First-principles data

| crystal | space group | theory | result |
|---|---|---|---|
| Hf2ZrSnO8 | P-42m | DFT-r2SCAN | volume of the unit cell 132.6 Å³; number of atoms in the cell 12 |
| La9Mn2Sn3 | P-3m1, #164 | DFT-PBEsol | volume of the unit cell (14 atoms) 401.0 Å³; volume per atom 28.64 Å³ |
| H3AsO3 | R-3, #148 | DFT-r2SCAN | volume of the unit cell (hexagonal axes, Z = 6) 467.5 Å³ |
| Sb4GaNAs4 | I-4 | SG4 | volume of the unit cell 456.8 Å³; number of atoms in the cell 20 |
| HfZrIr2Co2Pb2 | P-4m2, #115 | DFT-PBEsol | volume of the unit cell 133.2 Å³; number of atoms in the cell 8; volume per atom 16.65 Å³ |
| cubic BAs | - | PET-OMat-S (machine-learned potential) | volume of the unit cell 111.8 Å³; number of atoms in the cell 8 |
| HfZrTa2W2 | Pmma, #51 | DFT (LDA) | volume of the unit cell (12 atoms) 219.4 Å³ |
| Mg4SnSiO8 | P3m1, #156 | PET-OMAD-S+D3(BJ) (machine-learned potential) | volume of the unit cell 154.2 Å³; number of formula units Z 1 |